Task: estimate the HSE06 result for orthorhombic AlMoIrRh in Pmmm, orthorhombic.
Answer: volume of the conventional unit cell (4 atoms) 57.03 Å³ and volume per atom 14.26 Å³

Task: estimate the B3LYP result for α-sodium trioxovanadate(V).
Answer: conventional cell volume 586.4 Å³ and number of atoms in the cell 40